{"formula": "TiRb4O4", "sg": "P-1, no. 2", "case": "H interstitial (H(i))", "xc": "r2SCAN, against HSE06's band edges", "depth of the hydrogen interstitial donor level below the conduction band edge [eV]": 1.33, "acceptor energy level E_A measured from the top of the valence band [eV]": 2.97, "energy separation between the deepest defect level and the nearest band edge [eV]": 1.33}